First-principles data

We ran GGA-PBEsol on MnFe3B4 [Pc] and found that its volume of the unit cell (16 atoms) is 126.0 Å³. We ran PET-MAD-S 1.6 (machine-learned potential) on Lu3C2 [P-3m1] and found that its volume of the unit cell is 91.97 Å³ and its number of formula units Z is 1. We ran r²SCAN on TiFeN2 [#141] and found that its volume of the unit cell is 151.5 Å³ and its number of formula units Z is 4. When RbIBr2 [#194] is calculated with r²SCAN, the volume of the unit cell is 438.1 Å³ and the number of formula units Z is 2. When GaPt2Mn [#225] is calculated with OFR2, the volume of the unit cell is 231.8 Å³ and the number of atoms in the cell is 16. We ran GGA-PBEsol on rock-salt TiC [#225] and found that its volume of the unit cell is 79.22 Å³, its number of atoms in the cell is 8 and its volume per atom is 9.902 Å³. When VTiP4O14 [#1] is calculated with r²SCAN, the volume of the unit cell is 256.5 Å³ and the number of atoms in the cell is 20. When Ni4CaGe6 [#121] is calculated with MACE-MPA-0 (machine-learned potential), the volume of the unit cell (Z = 2) is 353.5 Å³. We ran PET-OMat-S (machine-learned potential) on S-phase Al2CuMg and found that its volume of the unit cell is 264.2 Å³ and its number of formula units Z is 4. We ran GFN1-xTB (tight binding) on WNbS2Se2 [P3m1] and found that its volume of the unit cell (6 atoms) is 105.5 Å³ and its volume per atom is 17.58 Å³. We ran r²SCAN on Pt2Y3La2 [#12] and found that its volume of the unit cell is 402.4 Å³, its number of formula units Z is 2 and its volume per atom is 28.74 Å³. We ran SevenNet-0 (machine-learned potential) on TiCaSrO4 [#107] and found that its volume of the unit cell is 186.8 Å³, its number of atoms in the cell is 14 and its volume per atom is 13.34 Å³. We ran PET-OMat-S (machine-learned potential) on ZrHf2SiO8 [#25] and found that its volume of the unit cell is 131.0 Å³ and its number of formula units Z is 1. We ran r²SCAN on Zr2Ni3Ir [R-3m] and found that its volume of the unit cell (hexagonal axes) is 261.4 Å³ and its number of atoms in the cell is 18. We ran GGA-PBEsol on TiZr2N3 [#164] and found that its volume of the unit cell (Z = 1) is 65.81 Å³ and its volume per atom is 10.97 Å³. When CrCuS2 [#160] is calculated with r²SCAN, the volume of the unit cell (hexagonal axes, Z = 3) is 195.9 Å³ and the volume per atom is 16.33 Å³. When Al3Ta2 [#43] is calculated with GGA-PBEsol, the volume of the unit cell is 635.9 Å³, the number of formula units Z is 8 and the volume per atom is 15.90 Å³. We ran GGA-PBE on VW2GeSi5 [#8] and found that its volume of the unit cell is 247.3 Å³ and its number of atoms in the cell is 18. When Al4NiCo [#123] is calculated with GGA-PBEsol, the volume of the unit cell (6 atoms) is 88.72 Å³. When rock-salt KCl [Fm-3m] is calculated with vdW-DF3-opt2, the volume of the unit cell is 241.0 Å³ and the number of formula units Z is 4. We ran r²SCAN on RbICl2 [#166] and found that its volume of the unit cell (hexagonal axes) is 405.5 Å³ and its number of atoms in the cell is 12. When WCuCsSe4 [#82] is calculated with r²SCAN+rVV10, the volume of the unit cell (Z = 2) is 402.4 Å³. When RhNiSr [#74] is calculated with r²SCAN, the volume of the unit cell is 213.4 Å³ and the number of atoms in the cell is 12. When ScGe2SbSe5 [#156] is calculated with rev-vdW-DF2, the volume of the unit cell (9 atoms) is 222.0 Å³.